- Cu3Sn [P63/mmc, hexagonal]: r²SCAN lattice constant a 5.529 Å, lattice constant c 4.257 Å, density 9.117 g/cm³, mean distance to the nearest neighbour 2.613 Å, shortest distance between two atoms 2.575 Å; vs experiment: Cu3Sn (phase not stated): density 8.9 g/cm³ (298 K)
- Rh2PtGa2 [P-3m1, trigonal]: r²SCAN electrons per atom (filled shells, Ga 4p) 2.1, band centre from the Fermi level (filled shells, Ga 4p) -3.75 eV
- TaVO5 [P21/c, monoclinic], electrons in the conduction band: HSE06 Seebeck coefficient at 600 K (doping 1e+18 per cm³) -565 μV/K, Seebeck coefficient at 600 K (doping 1e+19 per cm³) -368 μV/K, Seebeck coefficient at 600 K (doping 1e+20 per cm³) -188 μV/K, Seebeck coefficient at 600 K (doping 1e+21 per cm³) -37 μV/K
- K3Ta3O6(BO3)2 [P-62m, hexagonal], at 300 K: r²SCAN cubic forces at classical thermal displacements percent of harmonic 14, four phonon percent of heat carrying phonons scattering 22, tunnelling percent of conductivity 29
- ordered Hf0.5Zr0.5B2 [Pmma, orthorhombic], 2 + 2 superlattice: PBEsol elastic Debye temperature 813.8 K
- monoclinic NaSbS2 [C2/c]: r²SCAN electrons per atom (filled shells, Sb 5s) 1.8, band centre from the valence band top (filled shells, Sb 5s) -8.58 eV, electrons per atom (filled shells, Sb 5p) 2.4, electrons per atom (filled shells, S 3p) 4.8, band centre from the valence band top (filled shells, S 3p) -2.68 eV
- Rb2US2Cl4 [C2/m, monoclinic]: r²SCAN+rVV10 calculated least direct gap with spin-orbit coupling 1.12 eV
- CuZn2AlTe4 [I-42m]: r²SCAN lattice thermal conductivity along a at 300 K by the Boltzmann equation in r2SCAN 11.34 W/(m K), lattice thermal conductivity along b at 300 K by the Boltzmann equation in r2SCAN 11.34 W/(m K), lattice thermal conductivity along c at 300 K by the Boltzmann equation in r2SCAN 11.22 W/(m K), free path beyond which half of the heat is carried at 300 K by the Boltzmann equation in r2SCAN 204.9 nm, mean lattice thermal conductivity with one isotope of each element at 300 K by the Boltzmann equation in r2SCAN 11.59 W/(m K), share of the heat-carrying phonons' scattering that is by four-phonon collisions at 300 K by the Boltzmann equation in r2SCAN 15.0 %
- Cu2SnTe3 [Imm2, orthorhombic]: r²SCAN+rVV10 density 6.16 g/cm³, energy above competing phases 18 meV/atom, cohesive energy 3.36 eV/atom, states at Fermi level 0.07 per eV per atom; vs experiment: Cu2SnTe3 (cubic, F-43m): density 6.23 g/cm³
- K2USnTe4 [P2/m, monoclinic]: r²SCAN+rVV10 energy above hull 1 meV/atom, cohesive energy 3.66 eV/atom, density 5.42 g/cm³, formation energy with spin-orbit coupling -0.988 eV/atom
- TaMoNiPt [Pmmm, orthorhombic]: r²SCAN volume 14.6 Å³ per atom
- Ge5Te75Se20 glass: r²SCAN+rVV10 (remark: a learned potential made the glass; this method failed its lab check; its conductivities tend to be low) Allen-Feldman thermal conductivity at 300 K 0.137 W/(m K), thermal diffusivity at 300 K 0.119 mm²/s
- SeS [P1]: HSE06+D3 calculated band gap 2.65 eV
- Sc4GeBiSe2 [P2/m, monoclinic]: r²SCAN permittivity at 633 nm (ε1) 7.1, permittivity at 633 nm (ε2) 14
- La0.5Bi0.5Al0.75Sc0.25O3/NaSbO3 heterostructure on a (001) PbTiO3 substrate: a dielectric-dependent hybrid + SOC (remark: this method failed a lab check: barrier for electrons) electron barrier from the first layer into the second -2.15 eV
- CrPd14Bi [P4/mmm, tetragonal]: r²SCAN sizes of spin moments (with spin-orbit coupling, Cr) 3.42 μB, net spin moment (with spin-orbit coupling) 2.98 μB per formula unit
- Ag6Al [I4/mmm, tetragonal]: r²SCAN formation energy -0.01 eV per atom
- scheelite-type CaMoO4: r²SCAN (remark: the highest of several in any direction) LO phonon at Γ 917 cm⁻¹
- Sr2PtAg [P21/m, monoclinic]: r²SCAN shear modulus 21.0 GPa, Young's modulus 54.2 GPa, Poisson ratio 0.29, density 6.96 g/cm³, hydrostatic bulk modulus 42.6 GPa, universal anisotropy index 0.34
- Ca3Al2As4 [C2/c, monoclinic], electrons in the conduction band: r²SCAN + SOC highest power factor over relaxation time (with a coefficient of at least 100 microvolt per K, 300 K) 6.9 ×10¹⁰ W/(m K² s)
- Y3Pd2In2 [Cmmm, orthorhombic]: r²SCAN elastic constant (C44) 30.6 GPa, elastic constant (C55) 55.4 GPa, elastic constant (C66) 45.3 GPa
- Al2V3O6 [Fddd, orthorhombic]: r²SCAN+U density 4.69 g/cm³, energy above competing phases 156 meV/atom
- Cs2Bi2PuS6 [C2/m, monoclinic]: r²SCAN+rVV10 electrons per atom (filled shells, Pu 5f) 5.0, band centre from the valence band top (filled shells, Pu 5f) -1.26 eV, electrons per atom (filled shells, S 3p) 4.7, band centre from the valence band top (filled shells, S 3p) -1.97 eV
- EuZn2 [Imma, orthorhombic]: r²SCAN elastic constant (C11) 101 GPa, elastic constant (C12) 20.9 GPa, elastic constant (C13) 35.4 GPa, elastic constant (C22) 80.9 GPa, elastic constant (C23) 36.1 GPa, elastic constant (C33) 62.1 GPa